Crystal & Space group & System & Method & Remark & Result \\
\hline
Bi$_2$FeSbO$_8$ & Cmmm & - & r2SCAN+U & - & ω$_p$ 2.23 eV; root-mean-square Fermi velocity 3.39 ×10⁵ m/s; ρ$_{0λ}$ product 35.9 ×10⁻¹⁶ Ω m²; lowest Drude plasma frequency 1.53 eV; largest principal plasma frequency 2.96 eV; product of resistivity and electron mean free path along the most favourable axis 21.8 ×10⁻¹⁶ Ω m² \\
molybdenum trichloride & P$\bar{3}$1c & - & r2SCAN+U+rVV10 & - & average net Bader charge per Mo atom 1.74 e; average net Bader charge per Cl atom -0.58 e \\
Fr$_2$MoOCl$_5$(100) surface & I4mm & t$_{film}$ = 10.9 Å & DFT-r2SCAN & - & largest atomic spin magnetic moment 0.481 μ_B \\
LaPbSbO$_6$ & P312 & +1% (11$\bar{2}$0) biaxial strain & DFT-PBEsol & - & calculated E$_g$^dir 2.291 eV \\
InN(11$\bar{2}$0) (P6$_3$mc) covered by RuAl(100) (Pm$\bar{3}$m) & - & - & r2SCAN+rVV10 & this method failed a lab check: work of separation & work of separation 3.52 J/m² \\
Pnma Sr2Sn(001) on R-3m Ba3As2O8(01-12) & - & - & r2SCAN+rVV10 & - & work of separation 0.79 J/m²; d$_{min}$ (film–substrate) 2.45 Å; dipole-induced potential shift at the interface 1.03 eV \\
SrHf2Pt2 & I4/mmm & - & DFT-r2SCAN & - & λ at the reflectance dip 580 nm; minimum reflectance of the dip 37 % \\
K2NaH3 & P-3m1 & - & DFT-r2SCAN & - & 3p orbital population per K atom (occupied states) 6.0; band center ε_3p − E$_{VBM}$ of occupied K states -12.89 eV; 1s orbital population per H atom (occupied states) 1.6; band center ε_1s − E$_{VBM}$ of occupied H states -0.44 eV \\
a-TiO$_2$-Bi$_2$O$_3$-SiO$_2$ (molar ratio 88.5:4.2:7.3) & - & - & r2SCAN+rVV10 & a learned potential made the glass; this method failed its lab check; its conductivities tend to be low & Allen-Feldman thermal conductivity at 600 K 1.27 W/mK \\
MgTeO$_4$ & P2/c & vacancy on the magnesium sublattice & r2SCAN with HSE06 band edges & further charges may be stable & no. of unpaired electrons for defect charge -1 1; no. of unpaired electrons for defect charge -2 0.00 \\
K$_2$TiF$_8$ & C2/m & - & DFT-r2SCAN & - & effective electron mass at 8° to the a* axis 5.0 mₑ \\
orthorhombic BaF2 & Pnma & O on F's site, site 4c at 0.36 0.25 0.43 & DD-RSH-CAM & - & trap level E$_t$ − E$_v$ (+3/+2) 0.98 eV; trap depth E$_c$ − E$_t$ (+3/+2) 11.57 eV; trap level E$_t$ − E$_v$ (+2/+1) 3.05 eV; trap depth E$_c$ − E$_t$ (+2/+1) 9.49 eV; trap level E$_t$ − E$_v$ (+1/0) 4.39 eV; trap depth E$_c$ − E$_t$ (+1/0) 8.16 eV \\
C$_{10}$H$_{18}$O$_3$ & P$\bar{1}$ & - & DFT-HSE06 & - & calculated lowest direct bandgap 6.82 eV; calculated band-gap energy (incl. SOC) 6.76 eV \\
Ir$_2$P(111) (Fm$\bar{3}$m) covered by NbSe$_2$(0001) (P6$_3$/mmc) & - & - & r2SCAN+rVV10 & - & work of separation 1.53 J/m²; d$_{min}$ (film–substrate) 2.48 Å; Φ(film) − Φ(substrate) 0.664 eV \\
RbK2AmV2O8 & P-3m1 & - & DFT-r2SCAN & - & in-plane electron effective mass m*$_{ab}$ 16 mₑ \\
Nb$_3$PtO$_8$ & Cm & - & OFR2 & - & electronic DOS in a window of about ±0.4 eV centered on the Fermi energy 0.355 states/eV per atom \\